First-principles data

Crystal, Symmetry, Theory, Result, experiment
monoclinic Y4CTe, "C2/c, no. 15", DFT-r2SCAN, μ0M 0.018 T; spin polarization ratio at the Fermi level 21 %, -
monoclinic CaLa3Mn4O12, "Pm, no. 6", r2SCAN+U, μ0M 0.75 T; spin polarization ratio at the Fermi level 100 %, "La0.75Ca0.25MnO3 (alloy, orthorhombic, Pnma): saturation magnetisation = 0.6364 T"
cubic Co2Pd2O7, "Fd-3m, no. 227", r2SCAN+U, μ0M 0.42 T; spin polarization ratio at the Fermi level 100 %, -
monoclinic Ba2Ag2F7, "C2/m, no. 12", DFT-r2SCAN, μ0M 0.062 T, -